Computed values

Mn2Co2NiRhAl2 (No. 115)
functional: r²SCAN
mean Bader charge (Mn): 0.57 e
mean Bader charge (Co): -0.87 e
mean Bader charge (Ni): -1.22 e
mean Bader charge (Rh): -1.93 e
mean Bader charge (Al): 1.87 e

Ti3Rh2Cu2Al (No. 25)
functional: r²SCAN
lattice constant a: 4.342 Å
lattice constant b: 4.411 Å
lattice constant c: 6.094 Å
density: 7.163 g/cm³
mean distance to the nearest neighbour: 2.499 Å
shortest distance from Ti to its first shell of neighbours: 2.475 Å